First-principles data

According to r²SCAN+U, Ba2CrO4 (No. 14) has a bulk modulus K of 66 GPa.